First-principles data

amorphous 71.7Al2O3·17B2O3·11.3SiO2 by r2SCAN+rVV10 (remark: a learned potential made the glass; this method failed its lab check; its conductivities tend to be low) -> Allen-Feldman thermal conductivity at room temperature 1.31 W/(m K), coefficient of thermal diffusivity at room temperature 0.551 mm²/s
a-Si0.76Al0.24O1.462N0.279 by r2SCAN+rVV10 (remark: a learned potential made the glass; this method failed its lab check; its conductivities tend to be low) -> Allen-Feldman thermal conductivity at room temperature 1.02 W/(m K), coefficient of thermal diffusivity at room temperature 0.530 mm²/s
amorphous 70.8SnO2·12.4Ga2O3·16.9ZnO by r2SCAN+rVV10 (remark: a learned potential made the glass; this method failed its lab check; its conductivities tend to be low) -> Allen-Feldman thermal conductivity at room temperature 0.831 W/(m K), coefficient of thermal diffusivity at room temperature 0.328 mm²/s
a-Sb53Te22Se7S18 by r2SCAN+rVV10 (remark: a learned potential made the glass; this method failed its lab check; its conductivities tend to be low) -> Allen-Feldman thermal conductivity at room temperature 0.164 W/(m K), coefficient of thermal diffusivity at room temperature 0.129 mm²/s